Q: What does OFR2 give for In2Ga5N4As3 (space group Cm)?
A: The unit cell volume (Z = 2) is 465.4 Å³.

Task: estimate the rev-vdW-DF2 result for trigonal Mn2GeI6 (space group P-31m, no. 162).
Answer: unit cell volume 304.4 Å³ and number of atoms in the cell 9

Task: estimate the GGA-PBE result for tetragonal dimolybdenum nitride.
Answer: unit cell volume 145.3 Å³ and number of atoms in the cell 12

Task: estimate the r2SCAN+U result for monoclinic Li3CoMnGaMo2O8 (space group P2, no. 3).
Answer: unit cell volume 157.4 Å³ and number of formula units Z 1

Task: estimate the MACE-MPA-0 (machine-learned potential) result for Sr2TiZrO6 (space group P4/mmm).
Answer: unit cell volume 134.9 Å³ and number of atoms in the cell 10

Q: What does r²SCAN give for rhombohedral sodium azide (space group R-3m, no. 166)?
A: The unit cell volume (hexagonal axes) is 172.1 Å³, the number of atoms in the cell is 12 and the volume per atom is 14.34 Å³.

Task: estimate the r²SCAN result for rhombohedral Ti5CN4 (space group R-3m, no. 166).
Answer: unit cell volume (hexagonal axes) 288.0 Å³ and number of atoms in the cell 30

Q: What does BLYP give for orthorhombic B5PAs2Sb2 (space group Imm2, no. 44)?
A: The unit cell volume is 323.8 Å³ and the number of atoms in the cell is 20.

Task: estimate the LAK result for baddeleyite-type titanium dioxide.
Answer: unit cell volume (Z = 4) 119.4 Å³ and volume per atom 9.948 Å³

Q: What does DFT-LDA give for YNiPt4 (space group Cmmm)?
A: The unit cell volume is 197.1 Å³, the number of formula units Z is 2 and the volume per atom is 16.42 Å³.

Task: estimate the r²SCAN result for SnGe2Si7 (space group I-4m2).
Answer: unit cell volume 437.8 Å³ and number of atoms in the cell 20

Q: What does r2SCAN+rVV10 give for monoclinic RbAu3Br4 (space group C2/m, no. 12)?
A: The unit cell volume (Z = 2) is 479.8 Å³.